ScPd$_{6}$Au$_{2}$ (space group P4$_{2}$/mnm, No. 136)
functional: r²SCAN
zz component of the Sc electric-field-gradient tensor in its principal axis system: -0.08 ×10²¹ V/m²
asymmetry parameter η of the Sc EFG tensor: 0.65
absolute value of eQV_zz/h at the scandium nucleus: 0.399 MHz
highest pure quadrupole resonance frequency of scandium: 0.082 MHz

YHg$_{3}$ (space group P6$_{3}$/mmc, No. 194)
functional: r²SCAN
zz component of the Y electric-field-gradient tensor in its principal axis system: 1.40 ×10²¹ V/m²
asymmetry parameter η of the Y EFG tensor: 0.00

CaScAs (space group I4/mmm)
functional: r²SCAN
zz component of the Ca electric-field-gradient tensor in its principal axis system: -1.94 ×10²¹ V/m²
asymmetry parameter η of the Ca EFG tensor: 0.00
absolute value of eQV_zz/h at the calcium nucleus: 1.92 MHz
highest pure quadrupole resonance frequency of calcium: 0.411 MHz
zz component of the Sc electric-field-gradient tensor in its principal axis system: -3.95 ×10²¹ V/m²
asymmetry parameter η of the Sc EFG tensor: 0.51

Cs$_{6}$Br$_{2}$Cl$_{3}$F (space group C2/m, No. 12)
functional: r2SCAN+rVV10
zz component of the Br electric-field-gradient tensor in its principal axis system: 0.76 ×10²¹ V/m²
asymmetry parameter η of the Br EFG tensor: 0.20
absolute value of eQV_zz/h at the bromine nucleus: 5.71 MHz
highest pure quadrupole resonance frequency of bromine: 2.87 MHz
zz component of the F electric-field-gradient tensor in its principal axis system: -0.67 ×10²¹ V/m²
asymmetry parameter η of the F EFG tensor: 0.56

Sr$_{2}$Ni$_{2}$Ir (space group Immm, No. 71)
functional: r²SCAN
zz component of the Sr electric-field-gradient tensor in its principal axis system: -6.49 ×10²¹ V/m²
asymmetry parameter η of the Sr EFG tensor: 0.14
absolute value of eQV_zz/h at the strontium nucleus: 47.8 MHz
highest pure quadrupole resonance frequency of strontium: 7.96 MHz
zz component of the Ni electric-field-gradient tensor in its principal axis system: 3.62 ×10²¹ V/m²
asymmetry parameter η of the Ni EFG tensor: 0.33

Na$_{2}$LiBiI$_{6}$ (space group R3, No. 146)
functional: r2SCAN+rVV10
zz component of the Li electric-field-gradient tensor in its principal axis system: 0.00 ×10²¹ V/m²
zz component of the Bi electric-field-gradient tensor in its principal axis system: -1.23 ×10²¹ V/m²
asymmetry parameter η of the Bi EFG tensor: 0.00
absolute value of eQV_zz/h at the bismuth nucleus: 12.5 MHz
highest pure quadrupole resonance frequency of bismuth: 2.09 MHz

C$_{2}$H$_{6}$BaN$_{4}$O$_{5}$ (space group P2$_{1}$/c, No. 14)
functional: r2SCAN+rVV10
zz component of the Ba electric-field-gradient tensor in its principal axis system: -3.99 ×10²¹ V/m²
asymmetry parameter η of the Ba EFG tensor: 0.96
absolute value of eQV_zz/h at the barium nucleus: 22.8 MHz
highest pure quadrupole resonance frequency of barium: 13.0 MHz

K$_{2}$AgNiBr$_{6}$ (space group I4/m, No. 87)
functional: r2SCAN+U+rVV10
zz component of the K electric-field-gradient tensor in its principal axis system: -0.74 ×10²¹ V/m²
asymmetry parameter η of the K EFG tensor: 0.00
absolute value of eQV_zz/h at the potassium nucleus: 1.07 MHz
highest pure quadrupole resonance frequency of potassium: 0.537 MHz
zz component of the Ag electric-field-gradient tensor in its principal axis system: -2.10 ×10²¹ V/m²
asymmetry parameter η of the Ag EFG tensor: 0.00

AgCr(SeO$_{3}$)$_{2}$ (space group Pna2$_{1}$, No. 33)
functional: r2SCAN+U
zz component of the Ag electric-field-gradient tensor in its principal axis system: -6.36 ×10²¹ V/m²
asymmetry parameter η of the Ag EFG tensor: 0.92
zz component of the Cr electric-field-gradient tensor in its principal axis system: -1.45 ×10²¹ V/m²
asymmetry parameter η of the Cr EFG tensor: 0.44
absolute value of eQV_zz/h at the chromium nucleus: 5.26 MHz
highest pure quadrupole resonance frequency of chromium: 2.71 MHz

ScZr$_{6}$Fe$_{2}$ (space group C2/m, No. 12)
functional: r²SCAN
zz component of the Sc electric-field-gradient tensor in its principal axis system: 2.15 ×10²¹ V/m²
asymmetry parameter η of the Sc EFG tensor: 0.37
absolute value of eQV_zz/h at the scandium nucleus: 11.4 MHz
highest pure quadrupole resonance frequency of scandium: 2.42 MHz
zz component of the Fe electric-field-gradient tensor in its principal axis system: 1.20 ×10²¹ V/m²
asymmetry parameter η of the Fe EFG tensor: 0.87

VCrZn$_{4}$ (space group F-43m, No. 216)
functional: r²SCAN
zz component of the V electric-field-gradient tensor in its principal axis system: 0.00 ×10²¹ V/m²
zz component of the Cr electric-field-gradient tensor in its principal axis system: 0.00 ×10²¹ V/m²
zz component of the Zn electric-field-gradient tensor in its principal axis system: 1.25 ×10²¹ V/m²
asymmetry parameter η of the Zn EFG tensor: 0.00
absolute value of eQV_zz/h at the zinc nucleus: 3.68 MHz
highest pure quadrupole resonance frequency of zinc: 1.10 MHz

Mg4PtZn2 (space group R-3m)
functional: r²SCAN
zz component of the Zn electric-field-gradient tensor in its principal axis system: -0.97 ×10²¹ V/m²
asymmetry parameter η of the Zn EFG tensor: 0.00
absolute value of eQV_zz/h at the zinc nucleus: 2.86 MHz
highest pure quadrupole resonance frequency of zinc: 0.858 MHz

Ta$_{5}$Nb$_{2}$Pt (space group C2/m, No. 12)
functional: r²SCAN
zz component of the Nb electric-field-gradient tensor in its principal axis system: 6.04 ×10²¹ V/m²
absolute value of eQV_zz/h at the niobium nucleus: 46.7 MHz
highest pure quadrupole resonance frequency of niobium: 7.78 MHz

YRhO$_{3}$ (space group C2/c, No. 15)
functional: r²SCAN
zz component of the Y electric-field-gradient tensor in its principal axis system: 9.07 ×10²¹ V/m²
asymmetry parameter η of the Y EFG tensor: 0.65

Rb$_{2}$OsO$_{2}$Cl$_{4}$ (space group I4/mmm, No. 139)
functional: r2SCAN+rVV10
zz component of the Rb electric-field-gradient tensor in its principal axis system: -1.80 ×10²¹ V/m²
asymmetry parameter η of the Rb EFG tensor: 0.00
absolute value of eQV_zz/h at the rubidium nucleus: 5.80 MHz
highest pure quadrupole resonance frequency of rubidium: 2.90 MHz
zz component of the O electric-field-gradient tensor in its principal axis system: -9.11 ×10²¹ V/m²
asymmetry parameter η of the O EFG tensor: 0.00

VCrB$_{4}$ (space group I-4m2, No. 119)
functional: r²SCAN
zz component of the V electric-field-gradient tensor in its principal axis system: -1.31 ×10²¹ V/m²
asymmetry parameter η of the V EFG tensor: 0.00
absolute value of eQV_zz/h at the vanadium nucleus: 1.64 MHz
highest pure quadrupole resonance frequency of vanadium: 0.352 MHz
zz component of the Cr electric-field-gradient tensor in its principal axis system: -0.42 ×10²¹ V/m²
asymmetry parameter η of the Cr EFG tensor: 0.35

Ca5MgIn6 (space group Immm)
functional: r²SCAN
zz component of the Mg electric-field-gradient tensor in its principal axis system: -0.48 ×10²¹ V/m²
asymmetry parameter η of the Mg EFG tensor: 0.88
absolute value of eQV_zz/h at the magnesium nucleus: 2.30 MHz
highest pure quadrupole resonance frequency of magnesium: 0.621 MHz

Tl$_{3}$FeO$_{6}$ (space group Cmc2$_{1}$, No. 36)
functional: r²SCAN
zz component of the Fe electric-field-gradient tensor in its principal axis system: -5.98 ×10²¹ V/m²
asymmetry parameter η of the Fe EFG tensor: 0.26

Y3Pd2Ga3Ge (space group P-62m)
functional: r²SCAN
zz component of the Y electric-field-gradient tensor in its principal axis system: 4.15 ×10²¹ V/m²
asymmetry parameter η of the Y EFG tensor: 0.77
zz component of the Pd electric-field-gradient tensor in its principal axis system: 11.7 ×10²¹ V/m²
asymmetry parameter η of the Pd EFG tensor: 0.00
absolute value of eQV_zz/h at the palladium nucleus: 187 MHz
highest pure quadrupole resonance frequency of palladium: 56.0 MHz

FeRh3 (space group I4/mmm)
functional: r²SCAN
zz component of the Fe electric-field-gradient tensor in its principal axis system: -0.33 ×10²¹ V/m²
asymmetry parameter η of the Fe EFG tensor: 0.00

KAgPO4 (space group Pna21)
functional: r²SCAN
zz component of the P electric-field-gradient tensor in its principal axis system: 3.60 ×10²¹ V/m²
asymmetry parameter η of the P EFG tensor: 0.72

Nb$_{6}$RuAl (space group Pm-3, No. 200)
functional: r²SCAN
zz component of the Nb electric-field-gradient tensor in its principal axis system: 11.1 ×10²¹ V/m²
asymmetry parameter η of the Nb EFG tensor: 0.62
absolute value of eQV_zz/h at the niobium nucleus: 86.0 MHz
highest pure quadrupole resonance frequency of niobium: 13.9 MHz
zz component of the Ru electric-field-gradient tensor in its principal axis system: 0.00 ×10²¹ V/m²
zz component of the Al electric-field-gradient tensor in its principal axis system: 0.00 ×10²¹ V/m²

BiNb$_{3}$Te$_{3}$ (space group P6$_{3}$/m, No. 176)
functional: r2SCAN+rVV10
zz component of the Bi electric-field-gradient tensor in its principal axis system: -1.60 ×10²¹ V/m²
asymmetry parameter η of the Bi EFG tensor: 0.00
absolute value of eQV_zz/h at the bismuth nucleus: 16.3 MHz
highest pure quadrupole resonance frequency of bismuth: 2.72 MHz
zz component of the Nb electric-field-gradient tensor in its principal axis system: -3.54 ×10²¹ V/m²
asymmetry parameter η of the Nb EFG tensor: 0.94

Y$_{2}$NiIr (space group Amm2, No. 38)
functional: r²SCAN
zz component of the Ni electric-field-gradient tensor in its principal axis system: 3.04 ×10²¹ V/m²
asymmetry parameter η of the Ni EFG tensor: 0.82
absolute value of eQV_zz/h at the nickel nucleus: 11.9 MHz
highest pure quadrupole resonance frequency of nickel: 6.58 MHz